BaMgIn₃ in #119 (+1% biaxial strain in (001), no Poisson relaxation) was studied in SevenNet-0 (machine-learned potential), where its frequency of the lowest Γ-point optical mode (negative values denote imaginary frequencies) equals 25.67 cm-1.